Computed values

ZrTi6N7 (space group R-3m) by PBE → cell volume (hexagonal axes, 42 atoms) 417.6 Å³
chromium nickel arsenide CrNi5As (space group P4/mmm) by r2SCAN → cell volume (7 atoms) 83.79 Å³
SrLiSeF (space group P4/nmm) by HSE06 → cell volume (Z = 2) 152.9 Å³
Pt-Cu-Al compound Pt6CuAl (space group P4/mmm) by EAM (force field) → cell volume 115.7 Å³, number of formula units Z 1
vanadium ruthenium silicide V2RuSi2 (space group P4/mbm) by PBEsol → cell volume (10 atoms) 128.8 Å³
ordered WS0.5Se1.5 (space group P3m1) by r²SCAN+rVV10 → cell volume (6 atoms) 119.8 Å³, volume per atom 19.97 Å³
lead mercury magnesium telluride PbHg2MgTe4 (space group R3m) by PBEsol → cell volume (hexagonal axes, 24 atoms) 886.1 Å³, volume per atom 36.92 Å³
molybdenum cobalt silicide MoCo3Si4 (space group R3) by r2SCAN → cell volume (hexagonal axes, 24 atoms) 282.5 Å³, volume per atom 11.77 Å³
cobalt oxide Co7O8 (space group I-4m2) by r²SCAN+U → cell volume (Z = 2) 369.9 Å³
rock-salt LaSb (space group Fm-3m) by PBEsol → cell volume (8 atoms) 268.4 Å³
α-Ti (space group P63/mmc) by spline MEAM (force field) → cell volume (2 atoms) 34.79 Å³
C54-TiSi2 by MACE-MPA-0 (machine-learned potential) → cell volume (24 atoms) 335.9 Å³
aluminum zirconium titanium oxide Al4ZrTiO10 (space group Amm2) by rigid-ion Morse (force field) → cell volume 342.1 Å³, number of formula units Z 2
AgInBi2 (space group Immm) by MACE-MPA-0 (machine-learned potential) (remark: doubtful: it relaxed to a cell whose proportions differ from the given one's by over 8%) → cell volume (Z = 2) 229.4 Å³
lanthanum iron carbide LaFeC2 (space group Cc) by r2SCAN → cell volume (Z = 4) 223.5 Å³
Ba3Ge4Se (space group P63mc) by r2SCAN → cell volume 527.5 Å³, number of formula units Z 2
scandium gallium nitride ScGa5N6 (space group Cm) by PBEsol → cell volume 283.9 Å³, number of atoms in the cell 24
LaAlSi2 (space group P-3m1) by HSE06 → cell volume (8 atoms) 172.3 Å³, volume per atom 21.54 Å³
hübnerite (MnWO4) by r²SCAN+U → cell volume 139.2 Å³, number of atoms in the cell 12
Zr-Ta-Sn compound Zr3TaSn2 (space group P-3m1) by PET-OMat-S (machine-learned potential) → cell volume 128.4 Å³, number of atoms in the cell 6
Ca3NP (space group P63/mmc) by r²SCAN+rVV10 → cell volume (10 atoms) 209.1 Å³
manganese boride MnB2 (space group P63/mmc) by SevenNet-l3i5 (machine-learned potential) → cell volume 91.09 Å³, number of formula units Z 4
C22H8S6 (space group P-1) by PBEsol+D3(BJ) → cell volume 810.7 Å³, number of formula units Z 2
Zr3InN2 (space group P63/mmc) by r2SCAN → cell volume (12 atoms) 187.4 Å³
Pb2Hg3S4Se (space group Imm2) by LAK → cell volume 637.3 Å³, number of atoms in the cell 20
Cd2NF (space group R-3m) by PBEsol → cell volume (hexagonal axes, Z = 3) 172.3 Å³
CsCl-type MgPd (space group Pm-3m) by PBE → cell volume 32.30 Å³, number of atoms in the cell 2
gallium bismuth bromide Ga2BiBr (space group P-6m2) by rev-vdW-DF2 → cell volume (Z = 2) 249.7 Å³
Ga2Al2AsSb3 (space group Fmm2) by PET-OMat-S (machine-learned potential) → cell volume 909.7 Å³, number of formula units Z 4, volume per atom 28.43 Å³
Al4Sb3As (space group P-43m) by r²SCAN+D3(BJ) → cell volume (8 atoms) 219.0 Å³
Ta-Al compound Ta5Al (space group P2/m) by PET-OMat-S (machine-learned potential) → cell volume 107.2 Å³, number of atoms in the cell 6
Au-Cu compound Au2Cu (space group I4/mmm) by EAM (force field) → cell volume 91.79 Å³, number of formula units Z 2